First-principles data

Formula & Space group & Functional & Result \\
\hline
tetragonal Sr2SnNbO6 & P4/mmm & PBEsol & unit cell volume (Z = 1) 133.0 Å³; volume per atom 13.30 Å³ \\
In2NSb & R-3m & PBE & unit cell volume (hexagonal axes) 249.8 Å³; number of atoms in the cell 12; volume per atom 20.81 Å³ \\
rhombohedral NaLiTaNbO6 & R3 & PBEsol & unit cell volume (hexagonal axes, 30 atoms) 339.4 Å³ \\
breithauptite (NiSb) & P6_3/mmc & PBEsol & unit cell volume 67.29 Å³; number of atoms in the cell 4 \\
cubic Cd4Se3S & P-43m & PBEsol+D3 & unit cell volume 213.6 Å³; number of formula units Z 1; volume per atom 26.70 Å³ \\
rock-salt LaP & Fm-3m & LDA & unit cell volume 210.9 Å³; number of atoms in the cell 8 \\
orthorhombic BaCaZnN2 & Cmcm & PBE & unit cell volume (Z = 4) 396.6 Å³ \\
orthorhombic CdBrCl & Pmm2 & PBE+D3(BJ) & unit cell volume 92.81 Å³; number of formula units Z 1 \\